First-principles data

| crystal | symmetry | theory | distance to the next valence band of its spin [eV] |
|---|---|---|---|
| NpI4 | C2/c | r2SCAN+rVV10 | 0.06 |